Calculated properties

With MS2, we obtain for M-carbon (C) a calculated E<sub>gap</sub> of 4.07 eV. Experimentally, C (diamond, Fd-3m) has a band gap of 5.4 eV (298 K).

Calculations on the (10-11) face of Ba<sub>4</sub>SrGa<sub>5</sub>Sn in P-6m2, hexagonal (terminated by Ba (out of BaSr) over Ga (out of BaGa) and BaGa) with r2SCAN yield a work function Φ of 2.12 eV.

Calculations on CsCuPuS<sub>3</sub> in Cmcm, orthorhombic with r²SCAN+rVV10 yield a depth of the other spin channel's band edge below the valence band maximum of 0.41 eV and a fully spin-polarised energy range at the bottom of the conduction band of 1.32 eV.

With r²SCAN+rVV10, we obtain for La<sub>3</sub>SnO in Imm2, orthorhombic a C<sub>11</sub> of 93.6 GPa, a C<sub>12</sub> of 49.6 GPa, a C<sub>13</sub> of 54.3 GPa, a C<sub>22</sub> of 96.6 GPa, a C<sub>23</sub> of 25.9 GPa and a C<sub>33</sub> of 71.9 GPa.

Calculations on PdPt<sub>2</sub>Cu<sub>3</sub>Ag<sub>12</sub>Au<sub>18</sub> in P-3m1, trigonal with r2SCAN yield a density of 15.23 g cm⁻³, an energy above the convex hull of competing phases of 73 meV per atom, a cohesive energy of 3.44 eV/atom and an electronic DOS g(E<sub>F</sub>) of 0.26 per eV per atom.

Calculations on Ni<sub>12</sub>SnSb<sub>3</sub> in P4/mmm, tetragonal with r2SCAN yield a number of 3d electrons per nickel atom in filled states of 8.9, a centre of gravity of the occupied Ni 3d states with respect to the Fermi energy of -2.05 eV, a number of 5s electrons per tin atom in filled states of 1.5, a centre of gravity of the occupied Sn 5s states with respect to the Fermi energy of -8.82 eV, a number of 5p electrons per tin atom in filled states of 3.0 and a centre of gravity of the occupied Sn 5p states with respect to the Fermi energy of -4.74 eV.

Calculations on CrSbSe<sub>4</sub> in C2/m, monoclinic (temperature: 600 K) with r²SCAN+rVV10 yield a median phonon group velocity (heat-carrying modes, minimum-κ direction) of 1.3 km s⁻¹ and a median lifetime of heat-carrying phonons along the direction of lowest thermal conductivity of 31 ps.

With r2SCAN, we obtain for CsB<sub>9</sub>H<sub>14</sub> (cesium tetradecahydrononaborate) in P-1, triclinic a distance to the convex hull of 71 meV per atom, a cohesive energy of 3.90 eV/atom and a density of 1.68 g cm⁻³.

Calculations on V<sub>8</sub>Ga<sub>4</sub>CN<sub>3</sub> in P-3m1, trigonal with r2SCAN yield a max. atomic moment of 0.78 μ_B, a magnetization of 0.00 T, a modulus of the electron spin polarization P(E<sub>F</sub>) of 0.00 % and an energy gain of the FM state over the most stable alternative spin configuration of -5 meV per magnetic atom.

With rev-vdW-DF2, we obtain for Sn3Ge3Se2Te4 in Cm (at 4.5 GPa) a calculated E<sub>gap</sub> of 0.18 eV.

With r2SCAN, we obtain for electron self-trapping in SrS<sub>2</sub> (strontium disulfide) in I4/mcm, tetragonal a self-trapping energy of 0.83 eV, a trap level below the conduction band edge of 2.07 eV, an energy cost of the lattice distortion of 1.24 eV and a barrier height for site-to-site hopping of 0.61 eV.

Calculations on a neutral S vacancy (3-fold site) in K2TiS3 in C2/c (24-atom cell, from the pure elements) with r2SCAN yield an energy of formation of 3.37 eV.

With PET-OMat-S (machine-learned potential), we obtain for Ba<sub>2</sub>Au<sub>3</sub>In<sub>4</sub>Ga in P-4m2, tetragonal a volume of 27.3 Å3/atom.

Calculations on COTe in R3m, rhombohedral (+1% [11-20] uniaxial strain) with vdW-DF-cx yield a volume of 27.8 Å3/atom.

Calculations on GaIrS<sub>3</sub> in P2<sub>1</sub>/m, monoclinic (temperature: 600 K) with r²SCAN+rVV10 yield a wavenumber below which vibrational modes carry 50% of the heat current of 53 cm⁻¹ and a wavenumber below which vibrational modes carry 90% of the heat current of 124 cm⁻¹.

With r2SCAN, we obtain for ZrPt<sub>2</sub>Zn in Fm-3m, cubic a DOS at the Fermi level of 0.46 per eV per atom.